DFT results

FeTa₂Ga₂ [#127]
functional: r2SCAN meta-GGA
unit cell volume: 154.6 Å³
number of formula units Z: 2
volume per atom: 15.46 Å³

CdIBr [#160]
functional: r²SCAN+rVV10
unit cell volume (hexagonal axes, 18 atoms): 581.4 Å³

Sn2Ge2SeTe3 [Pm]
functional: r²SCAN+rVV10
unit cell volume: 233.3 Å³
number of formula units Z: 1

half-Heusler TiNiSb
functional: DFT (PBE)
unit cell volume: 210.8 Å³
number of atoms in the cell: 12

MoPt [#123]
functional: DFT-LDA
unit cell volume (Z = 1): 29.22 Å³

MnFePtPd₉ [#156]
functional: DFT (PBE)
unit cell volume: 180.8 Å³
number of atoms in the cell: 12

Rh₂VIn [#225]
functional: DFT (PBE)
unit cell volume (16 atoms): 248.3 Å³
volume per atom: 15.52 Å³

rock-salt SrTe
functional: r²SCAN+rVV10
unit cell volume: 296.2 Å³
number of formula units Z: 4

monoclinic SmNbO₄
functional: r2SCAN meta-GGA
unit cell volume: 311.3 Å³
number of atoms in the cell: 24

ordered Zr₀.₂₅Ti₀.₇₅PtPd₂ [#139]
functional: r²SCAN+SOC
unit cell volume: 484.6 Å³
number of atoms in the cell: 32

Ca₂NF [#227]
functional: PET-MAD-S 1.6 (machine-learned potential)
unit cell volume (Z = 16): 985.4 Å³

La2Ni [I4/mcm]
functional: vdW-DF-cx
unit cell volume (Z = 4): 304.4 Å³

NaLiV₂S₄ [#164]
functional: TM
unit cell volume: 120.8 Å³
number of formula units Z: 1

Ru2PtAg [Pmmm]
functional: optB88-vdW
unit cell volume: 61.14 Å³
number of atoms in the cell: 4

IrRh₂Pt [#166]
functional: r2SCAN meta-GGA
unit cell volume (hexagonal axes): 170.9 Å³
number of formula units Z: 3

LiAg₂Sb [#59]
functional: r2SCAN meta-GGA
unit cell volume (8 atoms): 150.0 Å³
volume per atom: 18.75 Å³